Calculated properties

| Formula | Space group | Case | Method | Lattice thermal conductivity along the a axis within a single 100 nm grain [W/mK] | Intragrain lattice thermal conductivity along b for a grain size of 100 nm [W/mK] | c-axis κ$_{ph}$ within one 100 nm crystallite [W/mK] |
|---|---|---|---|---|---|---|
| Cu2In2SiS6 | Cc | at 300 K | DFT-r2SCAN | 0.81 | 0.75 | 0.78 |
| orthorhombic FeSeS | Pmn2$_1$, no. 31 | for T = 600 K | DFT-r2SCAN | 12 | 8.6 | 9.3 |
| orthorhombic stannous oxide (SnO) | Pmn2$_1$, no. 31 | for T = 600 K | r2SCAN+rVV10 | 8.0 | 1.1 | 2.0 |
| tetragonal Ag$_2$MnGeTe$_4$ | I$\bar{4}$2m, no. 121 | for T = 300 K | r2SCAN+rVV10 | 0.80 | 0.80 | 0.55 |
| pseudobrookite iron(III) titanate | - | for T = 600 K | r2SCAN+U | 3.6 | 3.0 | 3.9 |
| orthorhombic Ga$_2$VO$_4$ | Imma, no. 74 | for T = 300 K | r2SCAN+U | 10 | 12 | 12 |
| 2H-chromium diselenide | - | for T = 600 K | r2SCAN+rVV10 | 12 | 12 | 0.79 |
| rhombohedral palladium(IV) oxide (PdO$_2$) | R$\bar{3}$m, no. 166 | for T = 300 K | r2SCAN+rVV10 | 100 | 100 | 2.7 |